Computed values

With r²SCAN + spin-orbit coupling, we obtain for InB3O6 (C2) a r2SCAN band gap with spin-orbit coupling of 4.14 eV.
Calculations on BaAt2·2H2O (C2/c) with r²SCAN shifted to the HSE06 gap yield a refractive index in the long-wavelength limit of 2.00, a clamped-ion dielectric permittivity ε(∞) of 3.98, a real refractive index (589 nm) of 2.07, a birefringence in the long-wavelength limit of 0.034, a birefringence (λ = 589 nm) of 0.027 and an Abbe value of 18.